hexagonal Sc$_{5}$CuIn$_{3}$ [P6$_{3}$/mcm] by r2SCAN → hyperbolic bandwidth 0.00 eV, mean interband ε″ (800–2500 nm) 38